{"formula": "La2Pt6SiB", "sg": "I4mm", "xc": "DFT (r2SCAN)", "spectral width of the hyperbolic regime [eV]": 0.00, "average interband ε₂ between 800 and 2500 nm": 28}
{"formula": "HfPd3Ga2", "sg": "#164", "xc": "DFT (r2SCAN)", "spectral width of the hyperbolic regime [eV]": 0.00, "average interband ε₂ between 800 and 2500 nm": 29}
{"formula": "Cu8Al2Ge", "sg": "#12", "xc": "DFT (r2SCAN)", "spectral width of the hyperbolic regime [eV]": 0.00, "average interband ε₂ between 800 and 2500 nm": 32}
{"formula": "La3YIn12", "sg": "#123", "xc": "DFT (r2SCAN)", "spectral width of the hyperbolic regime [eV]": 0.00, "average interband ε₂ between 800 and 2500 nm": 38}
{"formula": "La2Pd3Si", "sg": "#25", "xc": "DFT (r2SCAN)", "spectral width of the hyperbolic regime [eV]": 0.00, "average interband ε₂ between 800 and 2500 nm": 36}
{"formula": "Y2Cu3Zn", "sg": "#69", "xc": "DFT (r2SCAN)", "spectral width of the hyperbolic regime [eV]": 0.00, "average interband ε₂ between 800 and 2500 nm": 40}
{"formula": "ZrCu2Ge2", "sg": "#139", "xc": "DFT (r2SCAN)", "spectral width of the hyperbolic regime [eV]": 0.00, "average interband ε₂ between 800 and 2500 nm": 37}
{"formula": "Mg8Pd2Au", "sg": "#12", "xc": "DFT (r2SCAN)", "spectral width of the hyperbolic regime [eV]": 0.00, "average interband ε₂ between 800 and 2500 nm": 43}
{"formula": "Co2NiAl4", "sg": "#166", "xc": "DFT (r2SCAN)", "spectral width of the hyperbolic regime [eV]": 0.00, "average interband ε₂ between 800 and 2500 nm": 34}
{"formula": "Ba2AgTl3", "sg": "Cm", "xc": "DFT (r2SCAN)", "spectral width of the hyperbolic regime [eV]": 0.00, "average interband ε₂ between 800 and 2500 nm": 32}
{"formula": "YB", "sg": "#63", "xc": "r2SCAN+rVV10", "spectral width of the hyperbolic regime [eV]": 0.00, "average interband ε₂ between 800 and 2500 nm": 18}
{"formula": "La3Pd4Si4", "sg": "#71", "xc": "DFT (r2SCAN)", "spectral width of the hyperbolic regime [eV]": 0.00, "average interband ε₂ between 800 and 2500 nm": 33}